| Crystal | Space group | Theory | Result |
|---|---|---|---|
| rock-salt ScAs | Fm-3m | DFT-PBE | unit cell volume 165.1 Å³; number of atoms in the cell 8 |
| carobbiite (potassium fluoride) | - | DFT-PBE | unit cell volume (Z = 4) 158.7 Å³ |
| Mg2CdAs2 | P-3m1, trigonal | DFT-PBE | unit cell volume (5 atoms) 113.0 Å³ |
| Ga2AlGe | P4/mmm, tetragonal | DFT-r2SCAN | unit cell volume 70.50 Å³; number of atoms in the cell 4 |
| BeAlSiO4(OH) | P21/c | HSE06+D3 | unit cell volume 305.6 Å³; number of atoms in the cell 36 |
| SnSi6Ge7 | C2, monoclinic | PET-OMat-S (machine-learned potential) | unit cell volume (Z = 2) 640.5 Å³; volume per atom 22.87 Å³ |
| Ni8CO | P4/mmm, tetragonal | PET-OMat-S (machine-learned potential) | unit cell volume (10 atoms) 111.1 Å³; volume per atom 11.11 Å³ |
| In2MgSeS3 | P1, triclinic | DFT-r2SCAN | unit cell volume (Z = 1) 184.6 Å³ |
| GaZnAg6Ba2 | R-3m, rhombohedral | DFT-r2SCAN | unit cell volume (hexagonal axes) 745.5 Å³; number of formula units Z 3 |
| Ta2VN3 | R32 | DFT-PBEsol | unit cell volume (hexagonal axes, 18 atoms) 179.1 Å³ |
| Hg5TeS4 | P3m1, trigonal | r2SCAN+rVV10 | unit cell volume 546.0 Å³; number of formula units Z 2 |
| Cu7Pd3 | C2/m, monoclinic | DFT-PBEsol | unit cell volume 247.5 Å³; number of atoms in the cell 20 |
| AlGaP2 | R3m, rhombohedral | DFT-PBEsol | unit cell volume (hexagonal axes) 487.0 Å³; number of atoms in the cell 24 |
| CuYO3 | R-3c, rhombohedral | DFT-r2SCAN | unit cell volume (hexagonal axes, Z = 6) 318.3 Å³ |
| CsCl-type YSb | Pm-3m | rMS-RPBEl | unit cell volume 54.89 Å³; number of atoms in the cell 2 |
| Si7C6Ge | R3m, rhombohedral | GFN1-xTB (tight binding) | unit cell volume (hexagonal axes, 42 atoms) 547.8 Å³ |
| Pb2Pd9Ge | P-3m1, trigonal | PET-OMat-S (machine-learned potential) | unit cell volume 200.1 Å³; number of formula units Z 1; volume per atom 16.68 Å³ |
| silver | - | EAM (force field) | unit cell volume (4 atoms) 68.42 Å³ |
| Pd3Ba2O5 | Cmmm, orthorhombic | DFT-r2SCAN | unit cell volume (Z = 2) 320.1 Å³ |
| Rh6BaSi4 | P-6m2, hexagonal | DFT-r2SCAN | unit cell volume 166.1 Å³; number of formula units Z 1 |
| Zn3SSeTe | Cm, monoclinic | DFT-PBE | unit cell volume 290.6 Å³; number of atoms in the cell 12; volume per atom 24.21 Å³ |
| CrNiF6 | I4/m, tetragonal | r2SCAN+U | unit cell volume (Z = 2) 210.2 Å³ |
| Y2Ge | I4/mcm, tetragonal | DFT-r2SCAN | unit cell volume 313.8 Å³; number of formula units Z 4 |
| ScNdAs | I4/mmm, tetragonal | DFT-HSE06 | unit cell volume (12 atoms) 286.4 Å³ |